SnS2O6F2 (space group P21/c)
functional: r2SCAN+rVV10
unit cell volume: 621.7 Å³
number of formula units Z: 4
volume per atom: 14.13 Å³

LaYNi2O6 (space group R3)
functional: r2SCAN+U
unit cell volume (hexagonal axes, Z = 3): 330.6 Å³
volume per atom: 11.02 Å³

CrC (space group Fm-3m, No. 225)
functional: HISS
unit cell volume: 71.85 Å³
number of atoms in the cell: 8

Nb5Pd (space group P4/mmm, No. 123)
functional: PBEsol
unit cell volume (6 atoms): 102.3 Å³

MgCd2ZnSSe3 (space group Pm)
functional: HSE06
unit cell volume: 207.3 Å³
number of atoms in the cell: 8

GdYN2 (space group P4/mmm, No. 123)
functional: MACE-MPA-0 (machine-learned potential)
unit cell volume: 60.80 Å³
number of formula units Z: 1

Mg2Cu3As (space group R-3m, No. 166)
functional: rev-vdW-DF2
unit cell volume (hexagonal axes): 271.8 Å³
number of formula units Z: 3

Na3Tm2InSe6 (space group C2/m, No. 12)
functional: r2SCAN+rVV10
unit cell volume: 580.3 Å³
number of atoms in the cell: 24